Computed values

HfTiN in P3m1; DFT (r2SCAN); electron population outside the atomic regions per formula unit: 0.11
Ho3Ni6Ga2 in Im-3m; DFT (r2SCAN); electron population outside the atomic regions per formula unit: 0.02